| Formula | Space group | Functional | Result |
|---|---|---|---|
| CuIrS₄ | P2/m | r²SCAN+D3(BJ)-ATM+SOC | unit cell volume 104.8 Å³; number of formula units Z 1 |
| LaSr₃H₉ | Pm3̄m | r2SCAN meta-GGA | unit cell volume (13 atoms) 196.4 Å³ |
| Hf₃CoS₆ | R3̄ | r2SCAN meta-GGA | unit cell volume (hexagonal axes, 30 atoms) 582.0 Å³ |
| spinel Ga₂CdO₄ | - | r2SCAN meta-GGA | unit cell volume (Z = 8) 639.1 Å³ |
| NbIr3 | Pm-3m | DFT (PBEsol) | unit cell volume 58.34 Å³; number of atoms in the cell 4 |
| SnZn₂GeP₄ | I4̄ | PET-OMat-S (machine-learned potential) | unit cell volume (16 atoms) 349.4 Å³; volume per atom 21.83 Å³ |
| AuNiSr₂ | P6₃/mmc | vdW-DF2 | unit cell volume 276.4 Å³; number of atoms in the cell 8 |
| Cr3Ge | Pm-3n | DFT (PBEsol) | unit cell volume (8 atoms) 92.88 Å³ |
| (CHNCl2)(Cl2) | P-1 | r²SCAN+D4 | unit cell volume (Z = 2) 286.7 Å³; volume per atom 20.48 Å³ |
| 3R-InCuO₂ | - | PET-OMAD-S (machine-learned potential) | unit cell volume (hexagonal axes, 12 atoms) 163.8 Å³ |
| AgAuCuNbTe4 | P222 | HSE06 hybrid DFT | unit cell volume 246.0 Å³; number of formula units Z 1; volume per atom 30.75 Å³ |
| InB₃N₄ | Cm | HISS | unit cell volume 135.3 Å³; number of formula units Z 2; volume per atom 8.454 Å³ |
| Mg₆Ca₂SrN₆ | P3̄m1 | r2SCAN meta-GGA | unit cell volume (30 atoms) 404.4 Å³; volume per atom 13.48 Å³ |
| Sn | C2/m | DFT-LDA | unit cell volume (16 atoms) 549.0 Å³; volume per atom 34.31 Å³ |
| Mo₂Li₃N₄ | P6̄m2 | r2SCAN meta-GGA | unit cell volume 163.6 Å³; number of formula units Z 2 |
| BiSb₃P₄Te₄ | P1 | DFT-LDA | unit cell volume 340.5 Å³; number of atoms in the cell 12 |